DFT results

Task: estimate the r2SCAN meta-GGA result for orthorhombic BaMgTe₂O₇ (Ama2, no. 40) (remark: signs depend on the cell's orientation).
Answer: clamped-ion electro-optic coefficient r23 0.45 pm/V, clamped-ion electro-optic coefficient r13 0.42 pm/V, clamped-ion electro-optic coefficient r33 -1.67 pm/V, clamped-ion electro-optic coefficient r51 0.38 pm/V and clamped-ion electro-optic coefficient r42 0.37 pm/V

Task: estimate the r2SCAN+U result for monoclinic Ag₃FeBr₂F₆ (C2, no. 5).
Answer: average Bader volume of Ag 17.6 Å^3, average Bader volume of Fe 7.3 Å^3, average Bader volume of Br 29.0 Å^3 and average Bader volume of F 14.9 Å^3